At the r²SCAN level, YMnFeB2 [I-4m2] shows a n(B 2p) per atom summed over filled states of 2.6 and an occupied B 2p band center relative to the Fermi level of -2.96 eV.
At the r2SCAN+rVV10 level, TlGdMnS3 [Cmcm] shows a n(Mn 3d) per atom summed over filled states of 5.3, an occupied Mn 3d band centre relative to the VBM of -2.58 eV, a n(S 3p) per atom summed over filled states of 4.8 and an occupied S 3p band centre relative to the VBM of -2.43 eV.
At the r²SCAN level, tetragonal NbHfSc₂O [P4/mmm, #123] shows a n(Sc 3d) per atom summed over filled states of 1.8, an occupied Sc 3d band center relative to the Fermi level of -1.60 eV, a n(Hf 5d) per atom summed over filled states of 2.9, an occupied Hf 5d band center relative to the Fermi level of -1.56 eV, a n(Nb 4d) per atom summed over filled states of 4.5 and an occupied Nb 4d band center relative to the Fermi level of -1.02 eV.
At the r²SCAN level, Zr6RhTe2 [P-62m] shows a n(Zr 4d) per atom summed over filled states of 3.2, an occupied Zr 4d band center relative to the Fermi level of -1.92 eV, a n(Rh 4d) per atom summed over filled states of 8.2, an occupied Rh 4d band center relative to the Fermi level of -3.30 eV, a n(Te 5s) per atom summed over filled states of 1.6 and an occupied Te 5s band center relative to the Fermi level of -13.17 eV.